First-principles data

ZrTiCuZn (space group Pma2)
functional: r2SCAN
mean Zr Bader volume: 16.4 Å3
mean Ti Bader volume: 11.6 Å3
mean Cu Bader volume: 18.2 Å3
mean Zn Bader volume: 19.1 Å3

amorphous In51Sn29Zn12Ge8 oxide
functional: r2SCAN+rVV10
remark: a learned potential made the glass
phonon heat capacity Cv(500 K) in the harmonic approximation: 0.445 J/g·K
phonon heat capacity Cv(600 K) in the harmonic approximation: 0.459 J/g·K

SrPd₅As₃ (space group Cmcm)
functional: r2SCAN
per-atom electron population of the occupied Pd(4d) states: 9.2
occupied Pd 4d band center relative to the Fermi level: -3.38 eV
per-atom electron population of the occupied As(4s) states: 1.7
occupied As 4s band center relative to the Fermi level: -11.86 eV
per-atom electron population of the occupied As(4p) states: 3.7
occupied As 4p band center relative to the Fermi level: -4.20 eV

YScO₃(110) deposited on hexagonal GaN(10-10)
functional: r2SCAN+rVV10
interface separation energy: 2.00 J/m2
closest atomic contact across the interface: 1.89 Å
interface dipole potential step ΔV: -0.312 eV

Cr5Ge3 (space group I4/mcm)
functional: r2SCAN
heat of formation: -0.02 eV/atom

Zr₃Ti₃Ge₂Si (space group P-62m)
functional: HISS
calculated VBM–CBM gap: 0.00 eV

inverse Heusler Mn₂CoAl
functional: MVS
net magnetic moment μ: 2.00 μB per atom
observed: saturation moment per atom 0.5 μB (inverse Heusler)

C₇H₆N₄O₄ (space group P-1)
functional: r2SCAN+rVV10
hole mass 7° off the a-axis: 1.9 m_e
hole effective mass at 13° from the c axis: 6.5 m_e
mh* (14° from b*): 20 m_e

ZrTiSn2C4 (space group P3m1)
functional: PET-OMat-S (machine-learned potential)
heat of formation: 0.33 eV/atom

K₂AgPu₃O₁₂ (space group C2/m)
functional: r2SCAN
calculated VBM–CBM gap: 0.85 eV

InGaSTe (space group Ima2)
functional: PBEsol
remark: without LO-TO splitting
highest-frequency Γ mode without LO–TO splitting: 297 cm^-1

Sr2ZnCoO2S2 (space group P3m1)
functional: r2SCAN
Curie–Weiss temperature: -108 K

PbCaF₄ (space group I4₁/amd)
functional: r2SCAN
min. optical phonon freq. at Γ (imag. as negative): 82.84 cm^-1

Zn4P6N12S (space group I-43m), -4.5% uniaxial strain along [111], other dimensions held
functional: r2SCAN
average electron effective mass: 2.54 m_e

AgSbTe (space group C2/m), (201) surface
functional: r2SCAN
specific surface energy: 0.21 J/m2

TaNbMoRh (space group P4mm)
functional: optB88-vdW
calculated VBM–CBM gap: 0.00 eV